Computed values

formula  space group  functional  result
FeCoNi  P3m1  EAM (force field)  cell volume V 33.50 Å³; number of atoms in the cell 3
TiRu2NbO8  Cmmm  r²SCAN  conventional cell volume 261.6 Å³; number of atoms in the cell 24
Li2LaBiS4  C2/m  GGA-PBEsol  unit-cell volume 343.8 Å³; number of atoms in the cell 16
Y2NiGa3  Cm  r²SCAN  unit cell volume (Z = 2) 228.5 Å³; volume per atom 19.04 Å³
SrAlO2F  P21/m  r²SCAN  unit-cell volume (Z = 4) 254.8 Å³; volume per atom 12.74 Å³
Cs3PrN2  C2/m  r²SCAN  unit-cell volume (Z = 16) 6192 Å³; volume per atom 64.50 Å³
Li2HgSiS2Se2  C2  HSE  unit-cell volume (Z = 2) 355.3 Å³; volume per atom 22.21 Å³
AuInO2  R-3m  MACE-MPA-0 (machine-learned potential)  unit-cell volume (hexagonal axes, Z = 3) 186.8 Å³
Co4HfZrSi4  C2/m  PET-OMAD-S (machine-learned potential)  cell volume V 261.2 Å³; number of formula units Z 2
Co8PdS8  Fm-3m  r²SCAN  volume of the conventional unit cell 982.6 Å³; number of atoms in the cell 68
ScPb  P21/m  GGA-PBEsol  volume of the conventional unit cell 97.84 Å³; number of atoms in the cell 4
TiWMn4  P-3m1  HSE03  volume of the conventional unit cell 144.3 Å³; number of atoms in the cell 12; volume per atom 12.03 Å³
Hf6AlGaP  P-6  r2SCAN+D3(BJ)  unit cell volume (9 atoms) 171.3 Å³; volume per atom 19.03 Å³
TiZrGe  Cmcm  GGA-PBEsol  unit-cell volume 214.4 Å³; number of formula units Z 4
Ti3NbSi2Ge2  Pmmm  GGA-PBEsol  volume of the unit cell 121.7 Å³; number of atoms in the cell 8; volume per atom 15.22 Å³
RbAu5  P6/mmm  PET-OMAD-S (machine-learned potential)  unit cell volume (Z = 1) 127.3 Å³